With HSE06 hybrid DFT, we obtain for VMnO4 (space group Imma) a largest magnitude of the magnetisation integrated over one Mn-centred atomic sphere of 3.29 Bohr magnetons.
Calculations on ZnRh3V2 (space group P4/mmm) with r2SCAN meta-GGA yield an unscreened intraband plasma energy of 4.74 eV, a smallest eigenvalue of the unscreened plasma frequency tensor of 3.61 eV, a ħω of the lowest plasmon of 12.08 eV, a plasmonic FOM (−Re ε/Im ε) at 633 nm of 0.13, an opaque-surface solar absorptance α_sol of 35 % and a fraction of daylight transmitted by a 10-nm-thick film of 13 %.
Calculations on BiBO3 (bismuth orthoborate) (space group R3m) with r2SCAN meta-GGA yield a me* (∥ ab) of 0.48 m_e and a me*[001] of 0.68 m_e.
With r2SCAN+rVV10, we obtain for Li2Pt(OH)6 (lithium hexahydroxoplatinate(IV)) (space group P-3) a vibrational free energy F_vib at T = 50 K of 170 meV atom⁻¹, a vibrational free energy F_vib at T = 100 K of 170 meV atom⁻¹, a vibrational free energy F_vib at T = 200 K of 164 meV atom⁻¹, a vibrational free energy F_vib at T = 298 K of 154 meV atom⁻¹, a vibrational free energy F_vib at T = 600 K of 97 meV atom⁻¹ and a vibrational free energy F_vib at T = 1000 K of -24 meV atom⁻¹.
Calculations on Pu3LiK4O12 (space group Im-3m) with r2SCAN meta-GGA yield a total spin magnetic moment with spin-orbit coupling of 2.80 μB per formula unit.
With r2SCAN meta-GGA, we obtain for AuFeSb4 (space group P21/c) an absolute value of the spin moment μS at the Fe site (SOC included) of 2.03 Bohr magnetons.
Calculations on Zr6IrPd (space group I4/mmm) with r2SCAN meta-GGA yield a V/N of 20.5 Å^3/atom.
With HSE06 hybrid DFT, we obtain for the (H3O)Al(H5O2)F5·2H2O(010) surface (space group Pc) (half a layer of H4F2 termination above 2 H, from the bulk band edges) a surface electron affinity χ of 1.15 eV.
Calculations on CuFe2Ti3P6O24 (space group P1) with r2SCAN+U yield a Vzz(Cu) of 26.4 ×10²¹ V/m², a ηQ(Cu) of 0.36, an unsigned quadrupole coupling constant (QCC) of Cu of 140 MHz and a frequency of the uppermost Cu NQR line of 71.7 MHz.
With r2SCAN+rVV10, we obtain for amorphous GeTeS (atomic ratio Ge:Te:S = 26:49:25) (remark: a learned potential made the glass; this method failed its lab check; its conductivities tend to be low) a harmonic Allen-Feldman heat conductivity at 300 K of 0.127 W/(m K) and a thermal diffusivity a (T = 300 K) of 0.105 mm²/s.
With r2SCAN meta-GGA, we obtain for SnCu5P (space group P4/mmm) a position of the reflectivity dip of 630 nm and a reflectivity at the dip wavelength of 42 %.
With r2SCAN meta-GGA, we obtain for Ta2CaN2 (space group R-3m) a V/N of 13.4 Å^3/atom.
With HSE06 hybrid DFT, we obtain for InMnBrCl2 (space group P21/m) a calculated band gap Eg of 3.74 eV.
With r2SCAN with HSE06 band edges, we obtain for Tm on Ca's site in CaZrSi2O7 (space group C2) (remark: further charges may be stable; 4f levels left out) a (+1/0) thermodynamic transition level above the valence band edge of 5.10 eV and a (+1/0) thermodynamic transition level below the conduction band edge of 1.50 eV.
Calculations on Zn2SiO5 (space group Imm2) (at 300 K) with r2SCAN meta-GGA yield a κL,a of 7.4 W/(m K), a κ_lat (b axis) of 5.9 W/(m K) and a κL along c of 7.6 W/(m K).
Calculations on ZnTiMg (space group P4/nmm) with r2SCAN meta-GGA yield a bulk elastic modulus of 63 GPa.